1. Fm-3m BaF2(110)/R3c BiAlO3(11-20) stack: r2SCAN+rVV10 shortest nearest-neighbour distance across the interface 2.14 Å
2. P63/mmc Ru(10-10) on R-3m CuCrO2(11-20): r2SCAN+rVV10 shortest nearest-neighbour distance across the interface 2.13 Å, interface dipole potential 0.962 eV
3. P6/mmm SrAg5(10-10)/Pnma GeS(100) stack: r2SCAN+rVV10 shortest nearest-neighbour distance across the interface 2.70 Å, interface dipole potential -0.95 eV
4. Fm-3m Al(100)/P41212 TeO2(100) stack: r2SCAN+rVV10 shortest nearest-neighbour distance across the interface 1.71 Å, interface dipole potential 0.43 eV
5. Fm-3m Ag(100)/Fm-3m CaS(100) stack, fit 2: r2SCAN+rVV10 shortest nearest-neighbour distance across the interface 2.63 Å, interface dipole potential 1.37 eV
6. Pm-3m LuPd(110)/P21/c As2Se3(010) stack: r2SCAN+rVV10 shortest nearest-neighbour distance across the interface 2.40 Å, interface dipole potential -1.24 eV
7. Fm-3m LaSe(100)/I4/mmm Ba2HfS4(001) stack: r2SCAN+rVV10 shortest nearest-neighbour distance across the interface 2.89 Å, interface dipole potential -0.36 eV
8. I4/mmm Pt2Si(112) on P-43m Cu3NbSe4(110): r2SCAN+rVV10 shortest nearest-neighbour distance across the interface 2.37 Å, interface dipole potential 1.01 eV